Simulation summary

Crystal	Space group	Functional	Result
MgCdRh8Zn4Sn2	I4/mmm	PBEsol+DMFT	electronic heat capacity coefficient γ 15.79 mJ/(mol K²)
Sr2RhAuN	P4/mmm	PBEsol+DMFT	electronic heat capacity coefficient γ 4.390 mJ/(mol K²)
tetragonal Ga2Hf	I41/amd	r2SCAN	isochoric heat capacity (50 K) 24.9 J/(mol K); isochoric heat capacity (100 K) 52.5 J/(mol K); isochoric heat capacity (200 K) 67.8 J/(mol K); isochoric heat capacity (298 K) 71.7 J/(mol K); isochoric heat capacity (600 K) 74.1 J/(mol K); isochoric heat capacity (1000 K) 74.4 J/(mol K)
cubic PdCsF3	Pm-3m	r2SCAN	vibrational entropy (50 K) 17.0 J/(mol K); vibrational entropy (100 K) 53.5 J/(mol K); vibrational entropy (200 K) 116.0 J/(mol K); vibrational entropy (298 K) 160.0 J/(mol K); vibrational entropy (600 K) 243.0 J/(mol K); vibrational entropy (1000 K) 306.0 J/(mol K)
orthorhombic Bi2SnPd	Cmmm	PBEsol+DMFT	electronic heat capacity coefficient γ 5.708 mJ/(mol K²)
La2Pd3AuSn2	P3m1	r2SCAN	energy above hull 44 meV/atom; cohesive energy 4.60 eV/atom; states at Fermi level 0.56 per eV per atom; unenhanced Sommerfeld coefficient 10.48 mJ/(mol K²); density 9.47 g/cm³; formation energy with spin-orbit coupling -0.841 eV/atom
NbSn2Se4Te2	P3m1	PBEsol+DMFT	electronic heat capacity coefficient γ 7.704 mJ/(mol K²)
monoclinic Zn3Pd2La2	C2/m	r2SCAN	energy above hull 31 meV/atom; cohesive energy 3.56 eV/atom; states at Fermi level 0.52 per eV per atom; unenhanced Sommerfeld coefficient 8.54 mJ/(mol K²); density 7.82 g/cm³
cubic InNi4Zr	F-43m	r2SCAN	energy above hull 0.0 meV/atom; cohesive energy 4.83 eV/atom; states at Fermi level 0.79 per eV per atom; unenhanced Sommerfeld coefficient 11.16 mJ/(mol K²); density 9.06 g/cm³
monoclinic V2PdAsTe	P21/m	PBEsol+DMFT	electronic heat capacity coefficient γ 13.705 mJ/(mol K²)
orthorhombic Ni4La2Mg3Ca	C222	PBEsol+DMFT	electronic heat capacity coefficient γ 18.46 mJ/(mol K²)
Ta2Co8NiGa	P3m1	PBEsol+DMFT	electronic heat capacity coefficient γ 75.47 mJ/(mol K²)